{"compound": "intermetallic La2Ni3AuGa4", "space_group": "P-4m2, no. 115", "method": "DFT-r2SCAN", "free-carrier plasma frequency [eV]": 4.26, "root-mean-square Fermi velocity [×10⁵ m/s]": 4.17, "ρ_0λ product [×10⁻¹⁶ Ω m²]": 11.8, "ω_p,min [eV]": 3.17, "maximum plasma frequency [eV]": 4.72, "product of resistivity and electron mean free path along the most favourable axis [×10⁻¹⁶ Ω m²]": 9.60}
{"compound": "SiGe", "space_group": "I-4m2, no. 119", "method": "SCAN", "DOS within ~0.2 eV of E_F [states/eV per atom]": 0.336, "average electron speed at the Fermi level [10⁵ m/s]": 13.73}
{"compound": "Ca4P6O19", "space_group": "P-1, no. 2", "system": "C_O defect, Wyckoff site 2i, x = 0.39, y = 0.73, z = 0.72", "method": "r²SCAN with HSE06 band edges", "zero-phonon line for electron capture in charge state 0 [eV]": 4.46, "relaxation energy for electron capture in charge state 0 [eV]": 1.66, "mean phonon energy ħω for electron capture at q = 0 [meV]": 82, "classical electron capture barrier ΔE_b (initial charge 0) [eV]": 1.18, "emission maximum assuming radiative electron capture by a center of charge 0 [eV]": 2.80, "spectral width of the emission at room temperature (e⁻ capture, initial q = 0) [eV]": 0.90}
{"compound": "WVC2", "space_group": "P31m", "method": "PET-OMat-S (machine-learned potential)", "isotropic shear modulus μ (Hill approximation) [GPa]": 138.6, "aggregate Young's modulus Y (VRH) [GPa]": 358.6, "elastic constant C11 [GPa]": 445.5, "elastic constant C12 [GPa]": 243.5, "elastic constant C13 [GPa]": 145.8, "elastic constant C33 [GPa]": 651.6}
{"compound": "Zn2PAt", "space_group": "I-42d, no. 122", "method": "r²SCAN+rVV10", "formation energy relative to the convex hull [meV/atom]": 0.0, "calculated density [g/cm3]": 5.87, "formation energy E_f calculated with spin–orbit coupling (SOC) [eV/atom]": -0.296}
{"compound": "Zn4Sb2Te3", "space_group": "I4_1/amd, no. 141", "system": "H_i defect", "method": "the study of a defect (r²SCAN+rVV10, against HSE06's band edges)", "defect formation energy at mid-gap under the most favorable growth conditions [eV]": 1.71}
{"compound": "beryllium aluminate (100)/hexagonal molybdenum disulfide (0001) junction", "method": "r²SCAN+rVV10", "interface separation energy [J/m^2]": 0.62, "minimum distance across the interface d_min [Å]": 2.46, "interface dipole potential [eV]": 0.58}
{"compound": "titanium digermanide/aluminum antimonide (001) metal-semiconductor junction", "method": "DFT-r2SCAN", "specific interfacial energy [J/m^2]": 1.12}
{"compound": "intermetallic Sc8Ni2Ir", "space_group": "C2/m, no. 12", "method": "DFT-r2SCAN", "imaginary dielectric function ε_2 (interband only) at 0.5 eV": 46, "imaginary dielectric function ε_2 (interband only) at 0.75 eV": 36, "imaginary dielectric function ε_2 (interband only) at 1 eV": 26, "imaginary dielectric function ε_2 (interband only) at 1.25 eV": 22, "imaginary dielectric function ε_2 (interband only) at 1.5 eV": 21, "imaginary dielectric function ε_2 (interband only) at 2 eV": 17}
{"compound": "SrCaThTe4 (strontium calcium thorium telluride)", "space_group": "P2/m, no. 10", "method": "r²SCAN+rVV10", "magnetic moment [Bohr magnetons per atom]": 0.00}
{"compound": "NbSi4C5", "space_group": "P3m1, no. 156", "method": "PET-OMat-S (machine-learned potential)", "isotropic shear modulus μ (Hill approximation) [GPa]": 106.7, "aggregate Young's modulus Y (VRH) [GPa]": 271.3, "elastic constant C11 [GPa]": 400.3, "elastic constant C12 [GPa]": 90.16, "elastic constant C13 [GPa]": 87.42, "elastic constant C33 [GPa]": 447.9}
{"compound": "CsRbIrF6 (cesium rubidium iridium fluoride)", "space_group": "P312, no. 149", "method": "DFT-r2SCAN", "F 2p orbital occupancy per atom": 5.6, "VBM-referenced center of mass of the occupied F 2p partial DOS [eV]": -4.40}
{"compound": "intermetallic Pt2Pd3", "space_group": "I4/mmm, no. 139", "system": "+1.5% biaxial strain parallel to (110), zero out-of-plane strain", "method": "DFT-r2SCAN", "DOS within ~0.2 eV of E_F [states/eV per atom]": 1.913, "energy relative to the unstrained structure [meV/atom]": 9.366, "average in-plane stress (tensile positive) [GPa]": 6.226}
{"compound": "SrGa2(SeO3)4", "space_group": "P-1", "method": "DFT-r2SCAN", "hole mass m_h at 3 degrees from [1−10] [m₀]": 5.3, "hole mass m_h at 13 degrees from [111] [m₀]": 16, "hole mass m_h at 24 degrees from [11−1] [m₀]": 46}
{"compound": "Pb2TiF8 (lead titanium fluoride)", "space_group": "C2/m, no. 12", "method": "DFT (LDA)", "remark": "without LO-TO splitting", "ω_max(Γ) [cm^-1]": 632}
{"compound": "Cs3RbTl2H6 (cesium rubidium thallium hydride)", "space_group": "P-3m1, no. 164", "method": "r²SCAN+rVV10", "formation energy relative to the convex hull [meV/atom]": 0.0, "cohesive energy E_c [eV/atom]": 2.04, "calculated density [g/cm3]": 4.90, "formation energy E_f calculated with spin–orbit coupling (SOC) [eV/atom]": -0.219}
{"compound": "FeV2Se4", "space_group": "Cm", "method": "DFT-r2SCAN", "magnetic moment [Bohr magnetons per atom]": 0.00}
{"compound": "In4Al2NAs5", "space_group": "Pm, no. 6", "system": "constrained to the In4Al2NP5 lattice", "method": "DFT-r2SCAN", "average nearest-neighbor distance [Å]": 2.334, "mean bond length between the As site and its 4 nearest neighbours [Å]": 2.484}
{"compound": "Cu4P3S4", "space_group": "P-1", "method": "DFT-r2SCAN", "average volume per atom [Å³/atom]": 18.2}
{"compound": "YPt7Sn2Ge2", "space_group": "I4/mmm", "system": "119Sn Mössbauer spectrum", "method": "DFT-r2SCAN", "Sn IS vs. CaSnO3 or SnO2 [mm/s]": 2.10, "electric quadrupole splitting at the tin nucleus [mm/s]": 0.10, "tin electric field gradient (V_zz) [×10²¹ V/m²]": -1.23, "asymmetry parameter η of the Sn EFG tensor": 0.00}
{"compound": "intermetallic WBe2", "space_group": "Fd-3m, no. 227", "method": "DFT-r2SCAN", "heat of formation [eV/atom]": -0.32}
{"compound": "Sc2Pd2Ga3Ge", "space_group": "Cm", "method": "DFT-r2SCAN", "imaginary dielectric function ε_2 (interband only) at 3 eV": 13, "imaginary dielectric function ε_2 (interband only) at 5 eV": 9.5}
{"compound": "MgHf2Pd3", "space_group": "P4/mmm", "method": "DFT-HSE06", "heat of formation [eV/atom]": -0.77}
{"compound": "Sc3RuIn", "space_group": "Fmmm", "method": "DFT-r2SCAN", "real part of the dielectric function at 633 nm": 2.4, "absorptive part ε_2 of the complex permittivity for 633 nm light": 20}